DFT results

crystal & space group & functional & highest LO frequency of the IR-active modes [cm⁻¹] \\
\hline
α-VTeO4 & P21/c, #14 & r²SCAN+U+rVV10 and HSE06 & 1003 \\
γ-PdCl2 & - & r²SCAN and r²SCAN+rVV10 & 346 \\
HfLa2O5 & Pnma, #62 & r2SCAN & 755 \\
SiO2 & Cc & r2SCAN & 1277 \\